crystal & space group & theory & result \\
\hline
cubic InGa₃N₄ & P4̄3m, #215 & GFN1-xTB (tight binding) & unit-cell volume 110.5 Å³; number of formula units Z 1 \\
AgHg2InSeS3 & Cm & MACE-MPA-0+D3(BJ) (machine-learned potential) & unit-cell volume (16 atoms) 418.0 Å³ \\